First-principles data

DFT (r2SCAN) predicts that Nb3V3Rh2 (space group Pmm2) has a volume of 15 Å³ per atom.

hybrid DFT (HSE06) gives KAlBiH (space group P3m1, #156) a volume of 27 Å³ per atom.